Calculated properties

We ran r²SCAN+rVV10 on InZrS2 [R-3m] and found that its plasma frequency is 4.33 eV, its r.m.s. Fermi speed is 6.24 ×10⁵ m/s, its λ × ρ0 is 17.4 ×10⁻¹⁶ Ω m², its minimum plasma frequency is 2.22 eV, its Drude plasma energy (maximum over directions) is 5.06 eV and its product of resistivity and electron mean free path along the most favourable axis is 12.9 ×10⁻¹⁶ Ω m².